MgCdSSe in P4/mmm by revTPSS -> volume of the conventional unit cell 82.45 Å³, number of formula units Z 1, volume per atom 20.61 Å³
KInBi3P in Pnma by DFT-r2SCAN -> cell volume V (24 atoms) 817.9 Å³
K₂ClBr in P4/mmm by PET-OMat-S (machine-learned potential) -> cell volume V 141.2 Å³, number of formula units Z 1
In₂SnO₅ in Pnnm by DFT-r2SCAN -> cell volume V (32 atoms) 524.2 Å³, volume per atom 16.38 Å³
HfZr₃W₂N₆ in P-3m1 by DFT-PBEsol -> volume of the unit cell 135.0 Å³, number of formula units Z 1, volume per atom 11.25 Å³
Sr2AsCl in R-3m by PET-OMat-S (machine-learned potential) -> cell volume V (hexagonal axes, Z = 3) 384.6 Å³
double perovskite LiLa₂RuO₆ by DFT-PBEsol (remark: not the ground state) -> unit cell volume (20 atoms) 240.9 Å³
PtAs in P6₃/mmc by DFT-PBEsol -> cell volume V 70.30 Å³, number of atoms in the cell 4
MgRuAs in P-62m by DFT-r2SCAN -> conventional cell volume (9 atoms) 140.1 Å³, volume per atom 15.57 Å³
diamond cubic Si in Fd-3m by MS2 -> unit cell volume (8 atoms) 160.7 Å³
GeSn₂N₄ in P2₁/m by DFT-PBEsol -> unit-cell volume (Z = 2) 212.3 Å³
germanium in P6₃/mmc by MACE-MPA-0 (machine-learned potential) -> unit cell volume 78.35 Å³, number of atoms in the cell 4